DFT results

With r²SCAN, we obtain for AgCuZnAl [F-43m] a unit cell volume (16 atoms) of 228.1 Å³.
With r2SCAN+rVV10, we obtain for In3TeCl7 [Cm, no. 8] a unit cell volume (Z = 2) of 619.1 Å³ and a volume per atom of 28.14 Å³.